DFT results

TiNbAl (P63/mmc) was studied in WC, where its electronic density of states near the Fermi level (within about 0.2 eV) equals 0.461 states/eV per atom.

Sc2ZrAg3 (P4/mmm) (on the lattice of Sc2ZrPd3) was studied in vdW-DF-C09, where its electronic density of states near the Fermi level (within about 0.2 eV) equals 0.954 states/eV per atom.

Within HISS+SOC, V5Ru (Cmmm) (+1.5% biaxial strain in the (100) plane) is found to have an electronic density of states near the Fermi level (within about 0.2 eV) of 0.599 states/eV per atom, a strain energy of 4.613 meV atom⁻¹ and a direction-averaged in-plane stress σ_ip (positive for tension) of 3.149 GPa.

Within mBEEF, FeMoB2 (Amm2) is found to have an electronic density of states near the Fermi level (within about 0.2 eV) of 0.417 states/eV per atom, an average electron speed at the Fermi level of 4.084 10⁵ m/s, a spin polarisation of the electronic states near the Fermi level of -12.53 % and a largest local spin magnetic moment μ_spin of 2.120 μ_B.

PtS2 (Pnnm) (on the lattice of NiS2) was studied in DFT-PBEsol, where its electronic density of states near the Fermi level (within about 0.2 eV) equals 0.620 states/eV per atom.

Sr4Zn3Si (Pmm2) was studied in DFT (LDA), where its electronic density of states near the Fermi level (within about 0.2 eV) equals 0.715 states/eV per atom.

Within r2SCAN+SOC, LuScIn (P4/nmm) is found to have an electronic density of states near the Fermi level (within about 0.2 eV) of 0.883 states/eV per atom.

Within LDA (VWN), CaCu4In (F-43m) (-1.5% uniaxial strain along [001]) is found to have an electronic density of states near the Fermi level (within about 0.2 eV) of 0.471 states/eV per atom.